First-principles data

GaVO3 [Pnma] by r2SCAN+U => Ga-site V_zz 6.75 ×10²¹ V/m², (V_xx − V_yy)/V_zz at the Ga site 0.98, magnitude of the Ga quadrupole coupling constant 27.9 MHz, highest-frequency Ga NQR line 16.0 MHz, V-site V_zz 4.62 ×10²¹ V/m², (V_xx − V_yy)/V_zz at the V site 0.67
NaAgPb2I6 [R3, No. 146] by r2SCAN+rVV10 => Na-site V_zz 0.02 ×10²¹ V/m², (V_xx − V_yy)/V_zz at the Na site 0.00, magnitude of the Na quadrupole coupling constant 0.051 MHz, highest-frequency Na NQR line 0.026 MHz, Ag-site V_zz -0.032 ×10²¹ V/m², (V_xx − V_yy)/V_zz at the Ag site 0.00
Pd6CuIn3 [P2_1/m, No. 11] by r²SCAN => Cu-site V_zz 1.61 ×10²¹ V/m², (V_xx − V_yy)/V_zz at the Cu site 0.48, magnitude of the Cu quadrupole coupling constant 8.57 MHz, highest-frequency Cu NQR line 4.45 MHz
anti-K2NiF4-type Ca4P2O by r²SCAN => P-site V_zz -2.19 ×10²¹ V/m², (V_xx − V_yy)/V_zz at the P site 0.00, O-site V_zz 4.01 ×10²¹ V/m², (V_xx − V_yy)/V_zz at the O site 0.00, magnitude of the O quadrupole coupling constant 2.48 MHz, highest-frequency O NQR line 0.745 MHz
ScIn3F6 [I4/m, No. 87] by r²SCAN => Sc-site V_zz -0.131 ×10²¹ V/m², (V_xx − V_yy)/V_zz at the Sc site 0.00, magnitude of the Sc quadrupole coupling constant 0.697 MHz, highest-frequency Sc NQR line 0.149 MHz
Ba3LaBi2O9 [P-3m1, No. 164] by r²SCAN => La-site V_zz -7.11 ×10²¹ V/m², (V_xx − V_yy)/V_zz at the La site 0.00, magnitude of the La quadrupole coupling constant 35.4 MHz, highest-frequency La NQR line 7.59 MHz, Bi-site V_zz -4.70 ×10²¹ V/m², (V_xx − V_yy)/V_zz at the Bi site 0.00
K2Ru3O8 [C2/m, No. 12] by r²SCAN => K-site V_zz -3.01 ×10²¹ V/m², (V_xx − V_yy)/V_zz at the K site 0.23, magnitude of the K quadrupole coupling constant 4.39 MHz, highest-frequency K NQR line 2.22 MHz
CaMgPt2 [Pmmm, No. 47] by r²SCAN => Ca-site V_zz 3.64 ×10²¹ V/m², (V_xx − V_yy)/V_zz at the Ca site 0.32, magnitude of the Ca quadrupole coupling constant 3.59 MHz, highest-frequency Ca NQR line 0.761 MHz, Mg-site V_zz -0.48 ×10²¹ V/m², (V_xx − V_yy)/V_zz at the Mg site 0.98